Calculated properties

Compound; Space group; Theory; Bayesian error estimate σ for the adsorption energy of oxygen (BEEF-vdW) [eV]
Ni₂Co(110) slab; Immm; the study of adsorption in BEEF-vdW (on RPBE's structures); 0.20